Simulation summary

According to r²SCAN with HSE06 band edges, the Cl vacancy in CdSbS2Cl in Pnma (at the allowed chemical potentials that minimize its formation energy) (remark: further charges may be stable) has a formation energy with Fermi level at valence band top (charge +1) of -0.66 eV and a formation energy with Fermi level at valence band top (charge -1) of 2.93 eV.
According to r²SCAN+rVV10 with HSE06 band edges, a Te-on-In antisite in In2MoO4(TeO3)2 in P21/c (4e site, x = 0.18, y = 0.74, z = 0.13, in the growth limit that most favours the defect) (remark: further charges may be stable) has a formation energy with Fermi level at valence band top (charge +3) of -4.22 eV, a formation energy with Fermi level at valence band top (charge +2) of -2.36 eV and a formation energy with Fermi level at valence band top (charge +1) of -1.37 eV.
At the r²SCAN with HSE06 band edges level, the In vacancy in ordered CuInTe0.5S1.5 in C2 (at the allowed chemical potentials that minimize its formation energy) shows a formation energy with Fermi level at valence band top (charge +1) of 2.74 eV and a formation energy with Fermi level at valence band top (charge -3) of 4.32 eV.
At the r²SCAN+rVV10 with HSE06 band edges level, Ta on Hf's site in 1T-HfS2 in P-3m1 (in the growth that favours it most) shows a formation energy with Fermi level at valence band top (charge +1) of -0.73 eV, a formation energy with Fermi level at valence band top (charge 0) of 0.66 eV and a formation energy with Fermi level at valence band top (charge -1) of 2.43 eV.
According to r²SCAN with HSE06 band edges, a P-on-Ga antisite in ordered Ga0.875Al0.125P in F-43m (lattice site 4a (0 0 0), growth environment most favourable for its incorporation) has a formation energy with Fermi level at valence band top (charge +2) of -0.29 eV, a formation energy with Fermi level at valence band top (charge +1) of 0.66 eV, a formation energy with Fermi level at valence band top (charge 0) of 1.96 eV, a formation energy with Fermi level at valence band top (charge -1) of 3.91 eV and a formation energy with Fermi level at valence band top (charge -2) of 6.25 eV.
According to r²SCAN with HSE06 band edges, interstitial Li in antifluorite Li2O (at the allowed chemical potentials that minimize its formation energy) has a formation energy with Fermi level at valence band top (charge +1) of -2.44 eV and a formation energy with Fermi level at valence band top (charge 0) of 4.08 eV.
At the r²SCAN with HSE06 band edges level, the Ga vacancy in ordered CuGaTe0.5S1.5 in C2 (at the allowed chemical potentials that minimize its formation energy) (remark: further charges may be stable) shows a formation energy with Fermi level at valence band top (charge +1) of 3.02 eV, a formation energy with Fermi level at valence band top (charge -2) of 3.86 eV and a formation energy with Fermi level at valence band top (charge -3) of 4.75 eV.
According to r²SCAN with HSE06 band edges, Zr incorporated on the Sc sublattice in YScO2Se in P21/m (at the allowed chemical potentials that minimize its formation energy) (remark: further charges may be stable) has a formation energy with Fermi level at valence band top (charge +1) of -2.08 eV and a formation energy with Fermi level at valence band top (charge 0) of 0.76 eV.
At the r²SCAN with HSE06 band edges level, Sm incorporated on the Sr sublattice in Sr7GeN6 in Pbcn (8d site (0.2, 0.39, 0.12), in equilibrium with the host's decomposition products) shows a formation energy with Fermi level at valence band top (charge +1) of -0.98 eV and a formation energy with Fermi level at valence band top (charge 0) of 1.16 eV.
According to r²SCAN with HSE06 band edges, Zn incorporated on the Cu sublattice in CuMg2InS4 in I-42m (at the allowed chemical potentials that minimize its formation energy) (remark: further charges may be stable) has a formation energy with Fermi level at valence band top (charge +1) of -1.21 eV and a formation energy with Fermi level at valence band top (charge -1) of 4.11 eV.
According to r²SCAN with HSE06 band edges, Cl incorporated on the O sublattice in Si5O(PO4)6 in R-3 (18f (0.06, 0.21, 0.96), growth conditions giving the lowest defect formation energy) (remark: further charges may be stable) has a formation energy with Fermi level at valence band top (charge +1) of -1.54 eV, a formation energy with Fermi level at valence band top (charge 0) of 3.67 eV and a formation energy with Fermi level at valence band top (charge -1) of 7.17 eV.
At the r²SCAN+rVV10 with HSE06 band edges level, a Te-on-Zn antisite in ZnMoTeO6 in P21212 (at the allowed chemical potentials that minimize its formation energy) (remark: further charges may be stable) shows a formation energy with Fermi level at valence band top (charge +2) of -3.42 eV.